crystal & space group & experiment & functional & remark & Pugh ratio (K/G) & v$_{l}$ [km/s] & shear-wave speed c$_{s}$ [km/s] & average sound velocity [km/s] & characteristic Debye temperature Θ [K] & κ$_{L}$,min [W/(m·K)] \\
\hline
Y4SnC2Bi & P-6m2 & - & DFT-r2SCAN & metallic, and in good metals electrons carry most of the heat & 1.71 & 4.81 & 2.76 & 3.06 & 322 & 0.72 \\
La-Zn-Ga compound LaZn$_{2}$Ga$_{2}$ & #139 & - & DFT-r2SCAN & metallic, and in good metals electrons carry most of the heat & 1.52 & 4.65 & 2.75 & 3.05 & 337 & 0.78 \\
fcc LaH$_{3}$ & - & Debye temperature = 241.5 K (cubic, calorimetric) & DFT-r2SCAN & - & 2.45 & 4.80 & 2.46 & 2.76 & 372 & 1.1 \\
yttrium iridium antimonide YIrSb & #189 & - & DFT-r2SCAN & metallic, and in good metals electrons carry most of the heat & 2.23 & 4.45 & 2.36 & 2.64 & 284 & 0.67 \\